r2SCAN+SOC gives TiV2AlC2 (P63/mmc) a formation energy per atom of -0.77 eV/atom.
r2SCAN+rVV10 gives NiZrSe5 (P21/m) a formation energy per atom of -0.81 eV/atom.
r2SCAN+U+rVV10 gives triclinic CaMn₂Si₄O₁₂ (P1̄) a formation energy per atom of -2.82 eV/atom.
DFT-LDA gives orthorhombic K₄Au₂PBi (Amm2) (remark: doubtful: it includes the strain energy of another functional's geometry) a formation energy per atom of -0.44 eV/atom.
r2SCAN+rVV10 gives Rb2Pb2Te2Se (C2/m) a formation energy per atom of -0.78 eV/atom.
r²SCAN gives rhombohedral Li₄Y₃AsS₈ (R3̄m) a formation energy per atom of -1.73 eV/atom.
SevenNet-l3i5 (machine-learned potential) gives orthorhombic zirconium cobalt palladium germanide Zr₂CoPd₃Ge₃ (Amm2) (remark: doubtful: it relaxed to a cell whose proportions differ from the given one's by over 8%) a formation energy per atom of -0.64 eV/atom.
r²SCAN predicts that a substitutionally disordered alloy of Ca₃GeO₀.₅N₀.₅ (Pm3̄m) has a formation energy per atom of -1.32 eV/atom.
r²SCAN gives tetragonal calcium cadmium oxide CaCdO₂ (P4/mmm) a formation energy per atom of -2.25 eV/atom.
DFT-LDA predicts that FeRh3Al2 (P4/mmm) (remark: doubtful: it includes the strain energy of another functional's geometry) has a formation energy per atom of -0.70 eV/atom.
r²SCAN predicts that Sm2Zn6Ge3 (P-62m) has a formation energy per atom of -0.48 eV/atom.
GGA-PBEsol gives monoclinic Y₄PSe₂Te (P2/m) a formation energy per atom of -1.73 eV/atom.
MS0 gives WTiSiGe3 (C2) (remark: doubtful: it includes the strain energy of another functional's geometry) a formation energy per atom of -0.18 eV/atom.
r2SCAN+rVV10 gives monoclinic C₁₄H₂₀N₂O₂S (P2₁) a formation energy per atom of -0.17 eV/atom.
r²SCAN predicts that tetragonal Y₄GeSe₃ (I4/mmm) has a formation energy per atom of -1.88 eV/atom.
HSE predicts that Ni6SiSb (P4/mmm) (remark: doubtful: it includes the strain energy of another functional's geometry) has a formation energy per atom of -0.28 eV/atom.
vdW-DF gives tetragonal intermetallic LaAuAl₅ (P4/mmm) a formation energy per atom of -0.35 eV/atom.
r2SCAN+rVV10 gives cubic LiI (lithium iodide) (Fm3̄m) a formation energy per atom of -1.36 eV/atom. Experimentally, it has a formation enthalpy of -64.8 kcal/mol (single crystal, 298 K).
BEEF-vdW, with its ensemble's spread predicts that UB4 (P4/mbm) has a formation energy per atom of -0.55 eV/atom. In experiments on it, the formation enthalpy is -58.7 kcal/mol (298 K).
r2SCAN+rVV10 predicts that a random alloy of Ga0.889Al0.111Sb (F-43m) has a formation energy per atom of -0.21 eV/atom.
r²SCAN predicts that rhombohedral yttrium platinum silicide Y₂Pt₃Si (R3̄m) has a formation energy per atom of -1.19 eV/atom.
GGA-PBEsol gives rhombohedral vanadium lead oxide VPbO₂ (R3̄m) a formation energy per atom of -1.61 eV/atom.
r²SCAN predicts that orthorhombic strontium iron arsenide SrFe₅As₃ (Cmcm) has a formation energy per atom of -0.32 eV/atom.
MACE-MPA-0 (machine-learned potential) predicts that AuNiP (P4/nmm) has a formation energy per atom of -0.14 eV/atom.
r²SCAN predicts that tetragonal praseodymium zinc manganese nitride PrZn₃MnN₄ (P4̄2m) has a formation energy per atom of -0.30 eV/atom.
r²SCAN predicts that tetragonal intermetallic BaHg₈ (I4/mmm) has a formation energy per atom of -0.25 eV/atom.
r2SCAN+rVV10 predicts that triclinic C₁₈H₁₄CuN₈O₈S₂ (P1̄) has a formation energy per atom of -0.31 eV/atom.
r2SCAN+rVV10 predicts that triclinic Au₂SiF₈ (P1̄) has a formation energy per atom of -2.06 eV/atom.
r²SCAN predicts that trigonal intermetallic Sc₂Pd₃In (P3̄m1) has a formation energy per atom of -0.89 eV/atom.
HSE gives tetragonal barium zirconium nitride BaZrN₂ (P4/nmm) a formation energy per atom of -1.38 eV/atom.
RPA@r2SCAN gives tetragonal K₂TeO₄ (potassium tellurate) (I4/mmm) a formation energy per atom of -1.58 eV/atom.
PET-OMAD-S+D3(BJ) (machine-learned potential) predicts that monoclinic BiSbSeTe₂ (P2/m) has a formation energy per atom of -0.24 eV/atom.